Computed values

With DFT (PBEsol), we obtain for RbKAuP (space group Ama2, no. 40) a unit cell volume (Z = 4) of 461.7 Å³. With MACE-MPA-0 (machine-learned potential), we obtain for SiO2 (space group Cmcm) a unit cell volume of 651.0 Å³ and a number of atoms in the cell of 36. With r2SCAN+rVV10, we obtain for NbV4Ir (space group F-43m, no. 216) a volume of the unit cell of 335.8 Å³ and a number of formula units Z of 4. Calculations on GeNiSi (space group F-43m, no. 216) with RPBE yield a unit cell volume of 179.9 Å³, a number of formula units Z of 4 and a volume per atom of 14.99 Å³. With rev-vdW-DF2, we obtain for spinel CdIn2O4 (space group Fd-3m) a unit cell volume of 791.8 Å³ and a number of atoms in the cell of 56. Calculations on KNiAs (space group Pnma) with r2SCAN meta-GGA yield a cell volume of 302.3 Å³ and a number of atoms in the cell of 12. With r2SCAN meta-GGA, we obtain for Sn3Pb2Si3 (space group Amm2, no. 38) a unit cell volume of 486.4 Å³ and a number of atoms in the cell of 16. Calculations on Ga3AlBAs5 (space group Imm2, no. 44) with PET-OMAD-S (machine-learned potential) yield a unit-cell volume (20 atoms) of 414.8 Å³. Calculations on LuNiGa2 (space group Cmcm, no. 63) with HISS yield a unit-cell volume of 260.6 Å³ and a number of atoms in the cell of 16. With r2SCAN+rVV10, we obtain for MgTiCl4 (space group P2/c, no. 13) a unit cell volume (12 atoms) of 266.0 Å³. Calculations on NbHfB2 (space group Amm2, no. 38) with DFT-LDA yield a cell volume V of 93.52 Å³, a number of atoms in the cell of 8 and a volume per atom of 11.69 Å³. Calculations on NaNbS2 (space group P-6m2) with vdW-DF-C09 yield a unit cell volume (Z = 1) of 70.70 Å³ and a volume per atom of 17.68 Å³.